First-principles data

## orthorhombic copper zinc rhodium oxide CuZnRhO4 (Imma)
r2SCAN+U results
g(EF): 0.29 per eV per atom

## tetragonal Cd4AsTe2I (I-42m)
r2SCAN+rVV10 results
compression modulus: 39 GPa

## trigonal Hf2NbMn8Al intermetallic (P3m1)
r2SCAN meta-GGA results
shear modulus μ: 80 GPa
Young's modulus: 184 GPa

## monoclinic Cs2GeSe4 (C2/m), n-type carriers
HSE06+SOC results
thermoelectric power at 600 K and a carrier density of 1e+18 cm⁻³: -641 μV/K
thermoelectric power at 600 K and a carrier density of 1e+19 cm⁻³: -443 μV/K
thermoelectric power at 600 K and a carrier density of 1e+20 cm⁻³: -245 μV/K
thermoelectric power at 600 K and a carrier density of 1e+21 cm⁻³: -55 μV/K

## cubic barium lanthanum iridium oxide Ba2LaIrO6 (Fm-3m)
r2SCAN meta-GGA results
elastic modulus c11: 272 GPa
elastic modulus c12: 71.0 GPa
elastic modulus c44: 29.1 GPa

## amorphous HfO2, Sc on Hf's site, mean over sites, Fermi level at the valence band's top, against hcp Sc and hcp Hf
r2SCAN meta-GGA results
remark: the same calculation in HSE06 failed its lab check; a learned potential made the glass
E_f (q = 0): 2.22 eV
E_f (q = -1): 2.62 eV

## tetragonal MnCr intermetallic (P4/nmm)
PBEsol+SOC results
calculated Eg: 0.00 eV

## GeSe(100) covered by LaZn(111)
r2SCAN+rVV10 results
remark: this method failed a lab check: work of separation
ideal work of separation: 1.49 J/m²

## triclinic C3H7AsO2 (P-1)
rVV10 results
formation energy from the elements: -0.35 eV atom⁻¹

## Mn2FeCo (P4/nmm)
r2SCAN meta-GGA results
formation energy from the elements: -0.09 eV atom⁻¹

## trigonal SrSbAsO6 (P312)
r2SCAN meta-GGA results
O c-axis RMS displacement at 298 K: 0.089 Å
rms vibrational amplitude of oxygen in a direction perpendicular to c at 298 K: 0.081 Å

## crystalline Nb3TiC4 on amorphous Al2O3 with 7 O/nm² between them
r2SCAN meta-GGA results
remark: a learned potential made the glass
metal work function after separation from the dielectric: 5.248 eV

## MgCoIn4 (I4/mcm)
r2SCAN meta-GGA results
maximum spin moment within an atomic sphere: 1.23 μ_B

## orthorhombic AlGe2AsO8 (Immm), (100) surface
r2SCAN meta-GGA results
surface energy γ: 1.12 J/m²

## tetragonal FePd9Cu2 intermetallic (P4/mmm)
r2SCAN meta-GGA results
volume: 14.2 Å³/atom

## tetragonal Al2SbP (P-4m2), n-type carriers
HSE06+SOC results
thermoelectric power at 900 K and a carrier density of 1e+18 cm⁻³: -535 μV/K
thermoelectric power at 900 K and a carrier density of 1e+19 cm⁻³: -342 μV/K
thermoelectric power at 900 K and a carrier density of 1e+20 cm⁻³: -164 μV/K

## orthorhombic sodium palladium sulfide Na2PdS2 (Cmc21)
r2SCAN meta-GGA results
elastic modulus c11: 127 GPa
elastic modulus c12: 26.5 GPa
elastic modulus c13: 25.1 GPa
elastic modulus c22: 55.9 GPa
elastic modulus c23: 34.7 GPa
elastic modulus c33: 52.8 GPa

## tetragonal BeCdGe2As4 (I-4), +1% axial strain in the [001] direction
HSE06 hybrid DFT results
mean strain normal to the load axis: -0.306 %

## rhombohedral mercury titanate (R-3)
r2SCAN+U+rVV10 results
volume: 12.3 Å³/atom

## Ta3V2W (Cmmm)
r2SCAN meta-GGA results
ρ × λ (worst axis): 20.7 ×10⁻¹⁶ Ω m²

## tetragonal CaCo2B2N (I4/mmm)
DFT (PBEsol) results
remark: without LO-TO splitting
top zone-centre optical mode: 1207 1/cm

## tetragonal La2Rh4InGa3 intermetallic (P-4m2)
r2SCAN meta-GGA results
La 5d contribution to N(EF) in states per eV per La atom: 0.47
La 4f contribution to N(EF) in states per eV per La atom: 0.067
Rh 4d contribution to N(EF) in states per eV per Rh atom: 0.34
In 5s contribution to N(EF) in states per eV per In atom: 0.064
In 5p contribution to N(EF) in states per eV per In atom: 0.43
Ga 4s contribution to N(EF) in states per eV per Ga atom: 0.051

## orthorhombic CoGaAl intermetallic (Pnma), (101) surface, NM calculation
r2SCAN meta-GGA results
workfunction: 4.14 eV

## trigonal radium calcium lead oxide Ra3CaPb2O6 (P-3m1)
r2SCAN meta-GGA results
6s orbital population per Pb atom (occupied states): 1.5
centroid of the occupied Pb 6s PDOS (E_VBM = 0): -6.10 eV
6p orbital population per Pb atom (occupied states): 1.5
centroid of the occupied Pb 6p PDOS (E_VBM = 0): -2.03 eV
2p orbital population per O atom (occupied states): 5.2
centroid of the occupied O 2p PDOS (E_VBM = 0): -1.32 eV

## orthorhombic LiCa5Zn5Sn intermetallic (Imm2)
r2SCAN+D3(BJ)-ATM results
density of states within about 0.4 eV of the Fermi energy: 0.505 states/eV per atom

## orthorhombic SrCuO2
r2SCAN meta-GGA results
maximum phonon frequency: 629 1/cm
ωLO,max at Γ: 628 1/cm
centroid of the phonon DOS: 279 1/cm
Debye temperature from the first moment of the phonon density of states: 536 K
widest phononic band gap: 0 1/cm
ZPVE: 52.0 meV per atom

## 3R-Ta2CS2 (R-3m), (0001) surface
r2SCAN+D4 results
surface energy γ: 0.15 J/m²

## trigonal Ti3Co3Cu4 intermetallic (P3m1)
r2SCAN meta-GGA results
total magnetic moment per atom: 0.54 μB per atom

## hexagonal Mg3Rh2PdIn3 intermetallic (P-62m)
r2SCAN meta-GGA results
EFG tensor eigenvalue Vzz for Mg: -1.03 ×10²¹ V/m²
electric field gradient asymmetry η at the magnesium nucleus: 0.90
unsigned quadrupole coupling constant (QCC) of Mg: 4.94 MHz
max. NQR freq. (Mg): 1.33 MHz
EFG tensor eigenvalue Vzz for Rh: 2.39 ×10²¹ V/m²
electric field gradient asymmetry η at the rhodium nucleus: 0.00

## IrGe (Pnma), (010) surface
r2SCAN meta-GGA results
workfunction: 4.82 eV

## tetragonal YScMg14 intermetallic (P4/mmm)
r2SCAN meta-GGA results
EFG tensor eigenvalue Vzz for Y: 0.65 ×10²¹ V/m²
electric field gradient asymmetry η at the yttrium nucleus: 0.00
EFG tensor eigenvalue Vzz for Sc: -0.19 ×10²¹ V/m²
electric field gradient asymmetry η at the scandium nucleus: 0.00
unsigned quadrupole coupling constant (QCC) of Sc: 1.01 MHz
max. NQR freq. (Sc): 0.216 MHz

## orthorhombic La(CN2)F (Cmcm), lanthanum vacancy, at the chemical potentials of the host's decomposition phases
r2SCAN with HSE06 band edges results
remark: further charges may be stable
defect formation energy at the valence band maximum (q = +1): 9.26 eV
defect formation energy at the valence band maximum (q = 0): 9.88 eV
defect formation energy at the valence band maximum (q = -1): 10.37 eV
defect formation energy at the valence band maximum (q = -2): 11.03 eV
defect formation energy at the valence band maximum (q = -3): 12.27 eV